Simulation summary

r²SCAN+rVV10 gives Br12MoNa6 (#148) a cell volume V (hexagonal axes, Z = 3) of 1704 Å³ and a volume per atom of 29.90 Å³.
HISS gives GeO2 (#33) a cell volume V (Z = 4) of 195.0 Å³ and a volume per atom of 16.25 Å³.
r²SCAN+U gives AlGaO8V4 (#119) a cell volume V (28 atoms) of 287.8 Å³.
PBE+U gives Tm2Mn3Sb3O14 (C2/m) a cell volume V (44 atoms) of 540.3 Å³.
MACE-MPA-0 (machine-learned potential) predicts that Pd2Si (#189) has a cell volume V (9 atoms) of 130.1 Å³.
DFT (r2SCAN) predicts that LuO3Y (#185) has a cell volume V (30 atoms) of 432.6 Å³.
DFT (r2SCAN) gives Mo2N (R-3m) a cell volume V (hexagonal axes, 9 atoms) of 108.0 Å³.
DFT (r2SCAN) predicts that Zr2Te (Pnma) has a cell volume V of 829.4 Å³ and a number of atoms in the cell of 36.
DFT (r2SCAN) gives Si2Zr (#62) a cell volume V of 204.1 Å³, a number of formula units Z of 4 and a volume per atom of 17.01 Å³.
DFT (r2SCAN) gives BSi3Zr5 (#193) a cell volume V (18 atoms) of 315.7 Å³.
DFT-PBEsol gives O8Ru3V (#71) a cell volume V of 243.7 Å³, a number of formula units Z of 2 and a volume per atom of 10.16 Å³.
DFT-PBEsol gives AcB6 (Pm-3m) a cell volume V (Z = 1) of 72.94 Å³ and a volume per atom of 10.42 Å³.